Calculated properties

formula  symmetry  case  functional  remark  result  measured
K2PdO3  P6_3/mcm, no. 193  -  r²SCAN  -  E_f -1.14 eV/atom  -
Ta3NbCo4Ge4  P-43m  +0.5% uniaxial strain along [110]  rVV10  -  calculated lowest direct bandgap 1.415 eV  -
MgVBO4  Cmcm, no. 63  -  r2SCAN+U  -  main component Vzz of the EFG tensor at Mg -3.00 ×10²¹ V/m²; asymmetry parameter of the electric field gradient at Mg 0.66; Mg quadrupolar coupling constant CQ (absolute value) 14.4 MHz; maximum magnesium nuclear quadrupole resonance (NQR) frequency 4.04 MHz; main component Vzz of the EFG tensor at V 7.21 ×10²¹ V/m²; asymmetry parameter of the electric field gradient at V 0.46  -
film of gold(110) (Fm-3m) on RbErS2(10-14) (R-3m), coincidence cell 3  -  -  r2SCAN+rVV10  -  shortest interatomic distance across the interface 2.53 Å; interface dipole 1.82 eV  -
α-CsCl  -  -  RPBE  -  C33 26.4 GPa; C44 1.3 GPa; C66 1.3 GPa  C44 = 8 GPa (CsCl type, 298 K)
SrSbAsO6  P312  -  LAK  -  calculated lowest direct bandgap 4.123 eV  -
Ca5PtAu2  Pbam, no. 55  -  r²SCAN  -  average volume per atom 27.4 Å^3/atom  -
Hf2Cr2C3  C2/m, no. 12  -  r2SCAN, quasi-harmonic to first order  -  direction-averaged linear expansion coefficient αL(300 K) computed with the r2SCAN functional 5.9 ppm/K; average linear thermal expansion coefficient from 300 to 1000 K calculated with r2SCAN 7.27 ppm/K; average Grüneisen parameter at 300 K (r2SCAN) 1.23; thermal pressure coefficient αK_T at 300 K calculated with r²SCAN 3.25 MPa/K  -
non-crystalline Si0.308B0.346N0.346:H (48 at.% H, ρ = 2.170 g/cm³)  -  -  r²SCAN  a learned potential made the glass  static k value 8.52  -
Ca3(BH4)3(BO3)  Cmc2_1, no. 36  diffusion of interstitial calcium, ion charge: 2, path: the easiest  r2SCAN on a learned potential's paths  -  barrier height for migration 1.96 eV  -
Au2AlBi  R-3m, no. 166  -  r²SCAN  -  average net Bader charge per Au atom -1.23 e; average net Bader charge per Al atom 1.86 e; average net Bader charge per Bi atom 0.59 e  -
Na2CuAlP2  Ibam, no. 72  -  r²SCAN  -  VB1–VB2 splitting 0.31 eV  -
CsRbNpCl6  P-31c  -  HSE06  -  calculated smallest direct band-gap energy Eg,dir 3.61 eV  -
BaSrRhO3  C2/m  -  r²SCAN  may be too low, without LO-TO splitting  highest lattice vibrational frequency 662 cm⁻¹  -
BaZnO2  P3_121, no. 152  electron transport  r2SCAN+SOC  -  thermoelectric power (TEP) at 900 K with doping of 1e+18 per cubic centimetre -518 uV/K; thermoelectric power (TEP) at 900 K with doping of 1e+19 per cubic centimetre -322 uV/K; thermoelectric power (TEP) at 900 K with doping of 1e+20 per cubic centimetre -144 uV/K  -
Y2CuAg3  P4mm, no. 99  -  r²SCAN  -  bulk elastic modulus 83 GPa  -
Y3Ru2In  P4/mmm, no. 123  -1% biaxial strain in the (110) plane  HSE06  -  lowest zone-center optical phonon frequency (negative if imaginary) 68.38 cm⁻¹  -
YScSe3  Pnma, no. 62  -  r2SCAN+rVV10  -  modulus of elasticity in shear 34 GPa; E-modulus 87 GPa  -
Al2SeO6  Pnnm, no. 58  -  r²SCAN  -  crystallographic density Dx 4.49 g/cc; formation energy ΔEcp relative to the most competing phases 38 meV atom⁻¹; E_coh 5.05 eV/atom  -
MoSi2 on Si(111), with segregated Cl  -  -  r2SCAN with HSE06 band edges  this method failed its lab check  electron injection barrier 0.37 eV; hole injection barrier 0.75 eV  -
SiTe  Pnma, no. 62  -  HSE06 with spin-orbit coupling  -  difference between the direct and fundamental band gaps (HSE06+SOC) 0.03 eV; spin–orbit lowering of the HSE06 gap Eg 0.03 eV  -
VRh2  Cmcm, no. 63  -  r²SCAN  -  maximum magnetic moment on an individual atom 0.87 μB; net magnetization 0.14 T; abs((N_↑ − N_↓)/(N_↑ + N_↓)) at EF 11 %; energy advantage of parallel spin alignment over the best alternative arrangement 11 meV per magnetic atom  -
Hf8Ti3Ta5Al12  Cmm2  -  r²SCAN  -  average volume per atom 17.6 Å^3/atom  -
Ca2Si5N8  Cc, no. 9  -  r²SCAN  -  E_f -1.41 eV/atom  -
Li2AgSn  F-43m, no. 216  (111) surface, Li-terminated, with Sn beneath and, on the other side, Li-terminated, with Ag beneath  r²SCAN  -  mean surface energy γ 0.62 J/m^2; average tensile surface stress (τ11 + τ22)/2 -0.2 N/m  -
PbTiO3  P2_1/m, no. 11  -3% biaxial strain in the (100) plane  DD-PBE0+SOC  -  calculated lowest direct bandgap 4.156 eV  -
RuAsP  Pmn2_1, no. 31  arsenic vacancy defect (VAs), in the growth that favours it most  r2SCAN with HSE06 band edges  -  formation energy at the VBM for charge state -1 3.41 eV  -
Mg2V3O8  C2/m  -  r2SCAN+U  -  electron DOS mass mde 4.0 m_e; effective density of states for electrons at T = 300 K 2e+20 per cm³; energy distance to the next-lowest conduction band with the same spin orientation 0.38 eV; hole effective mass 5.6 m_e; DOS effective mass m*_DOS (holes) 5.7 m_e; effective DOS Nv (T = 300 K) 3.4e+20 per cm³  -
osmium–cadmium selenide (000-1) interface  -  -  r2SCAN with HSE06 band edges  this method failed a lab check: a barrier's change between two contacts on one III–V crystal; this method failed a lab check: a barrier's change between two nitrides or other such compounds on Si or Ge  electron injection barrier -0.21 eV; hole injection barrier 1.62 eV  -
Mn2OSe  I-42d  -  PBEsol  not the ground state  average volume per atom 17.6 Å^3/atom  -
Cs2PuI2Br4  I4/mmm, no. 139  -  r2SCAN+rVV10 shifted to the HSE06 gap  -  static index of refraction (electronic only) 1.96; ε_inf 3.85; n at 589 nm 2.13; long-wavelength birefringence 0.093; optical anisotropy Δn (589 nm) 0.156; E_onset (direct absorption, α = 1/μm) 2.24 eV  -
Th3NH5  C2/c, no. 15  -  r²SCAN  -  total DOS at the Fermi energy calculated with SOC 0.28 per eV per atom  -